1. RhNb₄ [R-3m]: MACE-MPA-0 (machine-learned potential) Hill-averaged shear modulus GH 64.90 GPa, VRH-averaged elastic modulus E 178.1 GPa, C11 311.4 GPa, C12 194.1 GPa, C13 190.9 GPa, C33 310.2 GPa
2. WP₂/ZnO(0001) metal-semiconductor junction: r²SCAN interface energy per unit area 1.58 J/m²
3. ordered Mg₂.₅Zn₂.₅Pd [Immm]: r²SCAN N(EF) 0.26 per eV per atom
4. FeYSr₃O₆ [R-3c]: r2SCAN+U shifted to the HSE06 gap index of refraction at 589 nm for light polarized perpendicular to the c-axis 1.97, index of refraction along c at a wavelength of 589 nm 2.06
5. Mn₂Ba₄O₇ [Cmce], T = 300 K: r2SCAN+U 100 × F_cubic/F_harmonic at classical thermal displacements 16, percentage share of four-phonon interactions in the scattering of heat-conducting phonons 4, coherences' conductivity κC as a percentage of total lattice thermal conductivity 7
6. Al7BN8 [Cm], (001) surface, ending in AlBN2 over Al2N2, from the bulk band edges: r²SCAN surface electron affinity 2.13 eV
7. NiTa₂Si₃ [Fmmm], at the lattice parameters of Zr₂NiSi₃: vdW-DF2 DOS near EF (about ±0.4 eV) 0.627 states/eV per atom
8. Au₂SrAs₄ [Fddd]: r2SCAN+rVV10 Drude plasma energy ħΩ_p 0.48 eV, root mean square (RMS) electron velocity on the Fermi surface 2.91 ×10⁵ m/s, product of resistivity and mean free path 711 ×10⁻¹⁶ Ω m², ωp,min 0.32 eV, ωp,max 0.58 eV, resistivity scaling figure of merit ρλ for the best axis 445 ×10⁻¹⁶ Ω m²
9. Cu₂AuPtPd [Cm], pressure: 10 GPa: PET-OMat-S (machine-learned potential) softest optical mode frequency at q = 0 (negative if unstable) 102.9 cm-1
10. ZrHfPb₂O₆ [P1]: HISS softest optical mode frequency at q = 0 (negative if unstable) -33.89 cm-1
11. Cu3VTe2S2 [Cmm2]: r²SCAN bulk elastic modulus 41 GPa
12. PuAg₂LaO₂Te₂ [P4mm]: r²SCAN mh* (ab plane) 20 m₀, m*h,∥c 13 m₀
13. Pm-3m NbRh₃(100)/Pa-3 RuS₂(100) interface: r2SCAN+rVV10 (remark: this method failed a lab check: work of separation) work of separation 3.27 J/m²
14. CuTb₃SiS₇ [P6₃], T = 600 K: r²SCAN frequency ω at which the normalized cumulative κL reaches 50% 40 cm-1, frequency ω at which the normalized cumulative κL reaches 90% 100 cm-1
15. Nb₂La₅O₁₂ [C2/m], uniaxial strain ε = +0.75% along [100]: r²SCAN lattice parameter a 13.07 angstrom, lattice parameter b 6.080 angstrom, c-axis length 7.825 angstrom, calculated density 6.006 g/cc, ⟨dNN⟩ 2.205 angstrom, distance from lanthanum to the closest atom in its first coordination shell 2.418 angstrom
16. AgCu₃ [C2/m]: r²SCAN optical absorption per unit volume of a small spherical particle in water between 400 and 700 nm 31 μm²/μm³, optical absorption per unit volume of a small spherical particle in water between 700 and 1350 nm 0.79 μm²/μm³